| compound | symmetry | method | remark | result |
|---|---|---|---|---|
| Sr2MnIrGe2 | P-4m2 | r2SCAN | - | magnetic moment 2.97 μB per formula unit |
| CaCu5-type YNi5 | - | vdW-DF-cx | - | magnetic moment per formula unit 1.17 μB |
| K2CrNp2S6 | C2/m | r2SCAN+rVV10 | - | total spin moment 10.00 μB/formula unit |
| SrCoRuO3(O2) | P21/c | r2SCAN+U | - | net moment 0.00 μB/formula unit |
| ZnInAsSe | Pca2_1 | r2SCAN | - | net moment 0.00 μB per formula unit |
| Er2MgNi2 | P4/mbm | r2SCAN | 4f moments left out | total spin moment 0.00 μB/formula unit |
| Y2FeSn6 | Cmmm | r2SCAN | - | total spin moment 0.00 μB/formula unit |
| Ti5WRe6 | Immm | r2SCAN | - | net magnetic moment 0.00 μB/formula unit |
| SrPtH4 | I4/mcm | r2SCAN+rVV10 | - | magnetic moment 0.00 μB/formula unit |
| CeRhPb | P-62m | HSE06 | other calculations of this phase find no net moment | total magnetic moment per formula unit 1.00 μB |
| CoSeS | P2_13 | r2SCAN | - | total spin moment per formula unit 1.00 μB |
| Sm5Tl3 | I4/mcm | PBE | 4f moments left out | total spin moment 0.00 μB per formula unit |